DFT results

| crystal | symmetry | theory | remark | magnetic moment per formula unit [μB] |
|---|---|---|---|---|
| ZnInAsTe | R3m, No. 160 | r2SCAN | - | 0.00 |
| Sr8Cu8ClF31 | Cm, No. 8 | r2SCAN+U | the magnetic order is undecided | 0.00 |